BaY2Ge3O10 [P21/m], at 300 K
functional: r²SCAN
median free path ℓ of the phonons that carry heat: 25 nm
median group velocity of heat-carrying phonons: 2.4 km/s
median phonon lifetime (heat-carrying modes): 10 ps

Bi2O6S [C2/c], calculated at 300 K
functional: r²SCAN
median free path ℓ of the phonons that carry heat: 2.1 nm
median group velocity of heat-carrying phonons: 1.8 km/s
median phonon lifetime (heat-carrying modes): 1.9 ps

LuSeO3Cl [Pnma], calculated at 300 K
functional: r²SCAN
median free path ℓ of the phonons that carry heat: 22 nm
median group velocity of heat-carrying phonons: 2.1 km/s
median phonon lifetime (heat-carrying modes): 7.5 ps

Sr4BaS5 [Immm], calculated at 300 K
functional: r2SCAN+rVV10
median free path ℓ of the phonons that carry heat: 52 nm
median group velocity of heat-carrying phonons: 2.4 km/s
median phonon lifetime (heat-carrying modes): 18 ps

CuSeO4 [Pnma], calculated at 600 K
functional: r²SCAN
median free path ℓ of the phonons that carry heat: 4.8 nm
median group velocity of heat-carrying phonons: 2.4 km/s
median phonon lifetime (heat-carrying modes): 1.9 ps

BiZnSr2P [P2_1/m], calculated at 300 K
functional: r2SCAN+rVV10
median free path ℓ of the phonons that carry heat: 29 nm
median group velocity of heat-carrying phonons: 1.7 km/s
median phonon lifetime (heat-carrying modes): 15 ps

Y2CuS2O14Te2 [P-1], calculated at 300 K
functional: r²SCAN
median free path ℓ of the phonons that carry heat: 18 nm
median group velocity of heat-carrying phonons: 2.5 km/s
median phonon lifetime (heat-carrying modes): 6.1 ps

Li2CdSiS4 [Pmn21], at 300 K
functional: r²SCAN
median free path ℓ of the phonons that carry heat: 170 nm
median group velocity of heat-carrying phonons: 2.3 km/s
median phonon lifetime (heat-carrying modes): 48 ps

AlSO4F [C2/c], calculated at 600 K
functional: r²SCAN
median free path ℓ of the phonons that carry heat: 2.9 nm
median group velocity of heat-carrying phonons: 3.6 km/s
median phonon lifetime (heat-carrying modes): 0.97 ps

LaY7O12 [I212121], at 300 K
functional: r²SCAN
median free path ℓ of the phonons that carry heat: 130 nm
median group velocity of heat-carrying phonons: 3.2 km/s
median phonon lifetime (heat-carrying modes): 31 ps

MoCr2O6 [P4_2/mnm], calculated at 300 K
functional: r2SCAN+U
median free path ℓ of the phonons that carry heat: 72 nm
median group velocity of heat-carrying phonons: 4.2 km/s
median phonon lifetime (heat-carrying modes): 15 ps

Pr2Ta2O7Cl2 [C2/m], at 300 K
functional: r²SCAN
median free path ℓ of the phonons that carry heat: 28 nm
median group velocity of heat-carrying phonons: 2.7 km/s
median phonon lifetime (heat-carrying modes): 9.0 ps

Ga2MgTe4 [R-3m], calculated at 300 K
functional: r2SCAN+rVV10
median free path ℓ of the phonons that carry heat: 37 nm
median group velocity of heat-carrying phonons: 1.7 km/s
median phonon lifetime (heat-carrying modes): 20 ps

TcFr2Cl6 [Fm-3m], calculated at 300 K
functional: r2SCAN+rVV10
median free path ℓ of the phonons that carry heat: 24 nm
median group velocity of heat-carrying phonons: 1.3 km/s
median phonon lifetime (heat-carrying modes): 19 ps

PdCaBa3O6 [R-3c], calculated at 300 K
functional: r²SCAN
median free path ℓ of the phonons that carry heat: 41 nm
median group velocity of heat-carrying phonons: 2.7 km/s
median phonon lifetime (heat-carrying modes): 12 ps

IrY2O6 [P2_1/c], calculated at 600 K
functional: r²SCAN
median free path ℓ of the phonons that carry heat: 14 nm
median group velocity of heat-carrying phonons: 2.4 km/s
median phonon lifetime (heat-carrying modes): 4.9 ps

SnZrO4 [C2/c], calculated at 300 K
functional: r²SCAN
median free path ℓ of the phonons that carry heat: 26 nm
median group velocity of heat-carrying phonons: 3.5 km/s
median phonon lifetime (heat-carrying modes): 7.2 ps

PtMnS4 [C2/m], calculated at 600 K
functional: r2SCAN+rVV10
median free path ℓ of the phonons that carry heat: 51 nm
median group velocity of heat-carrying phonons: 2.7 km/s
median phonon lifetime (heat-carrying modes): 16 ps

ZnS [P3m1], calculated at 600 K
functional: r²SCAN
median free path ℓ of the phonons that carry heat: 130 nm
median group velocity of heat-carrying phonons: 2.7 km/s
median phonon lifetime (heat-carrying modes): 52 ps

ZnMg2N2 [C2/m], calculated at 600 K
functional: r²SCAN
median free path ℓ of the phonons that carry heat: 31 nm
median group velocity of heat-carrying phonons: 3.8 km/s
median phonon lifetime (heat-carrying modes): 7.4 ps

V2CoS6 [C2/m], calculated at 600 K
functional: r2SCAN+rVV10
median free path ℓ of the phonons that carry heat: 30 nm
median group velocity of heat-carrying phonons: 3.3 km/s
median phonon lifetime (heat-carrying modes): 7.9 ps

Y15GdO24 [C2], calculated at 600 K
functional: r²SCAN
median free path ℓ of the phonons that carry heat: 57 nm
median group velocity of heat-carrying phonons: 3.4 km/s
median phonon lifetime (heat-carrying modes): 13 ps

w-BN, calculated at 600 K
functional: r²SCAN
median free path ℓ of the phonons that carry heat: 57 nm
median group velocity of heat-carrying phonons: 8.7 km/s
median phonon lifetime (heat-carrying modes): 6.0 ps

CuPt2S4 [P2/m], at 600 K
functional: r²SCAN
median free path ℓ of the phonons that carry heat: 58 nm
median group velocity of heat-carrying phonons: 2.4 km/s
median phonon lifetime (heat-carrying modes): 22 ps

ZnSrOS [P6_3mc], calculated at 300 K
functional: r²SCAN
median free path ℓ of the phonons that carry heat: 30 nm
median group velocity of heat-carrying phonons: 2.6 km/s
median phonon lifetime (heat-carrying modes): 9.9 ps

IrY6O12 [R-3], calculated at 300 K
functional: r²SCAN
median free path ℓ of the phonons that carry heat: 46 nm
median group velocity of heat-carrying phonons: 3.3 km/s
median phonon lifetime (heat-carrying modes): 13 ps

Ca3Sc2Se6O18 [R-3c], calculated at 600 K
functional: r²SCAN
median free path ℓ of the phonons that carry heat: 11 nm
median group velocity of heat-carrying phonons: 2.5 km/s
median phonon lifetime (heat-carrying modes): 3.1 ps

SnCdGeAsP [P1], calculated at 600 K
functional: r²SCAN
median free path ℓ of the phonons that carry heat: 15 nm
median group velocity of heat-carrying phonons: 1.9 km/s
median phonon lifetime (heat-carrying modes): 7.6 ps

Li2BaMnV2O8 [P-3], at 300 K
functional: r2SCAN+U
median free path ℓ of the phonons that carry heat: 22 nm
median group velocity of heat-carrying phonons: 2.9 km/s
median phonon lifetime (heat-carrying modes): 7.3 ps

SnMnMgO4 [Imma], calculated at 300 K
functional: r2SCAN+U
median free path ℓ of the phonons that carry heat: 140 nm
median group velocity of heat-carrying phonons: 3.7 km/s
median phonon lifetime (heat-carrying modes): 37 ps

Ba2AgP [R-3m], at 300 K
functional: r2SCAN+rVV10
median free path ℓ of the phonons that carry heat: 6.3 nm
median group velocity of heat-carrying phonons: 1.4 km/s
median phonon lifetime (heat-carrying modes): 4.8 ps

Ti5Ge3 [P6_3/mcm], calculated at 600 K
functional: r²SCAN
median free path ℓ of the phonons that carry heat: 20 nm
median group velocity of heat-carrying phonons: 3.0 km/s
median phonon lifetime (heat-carrying modes): 6.8 ps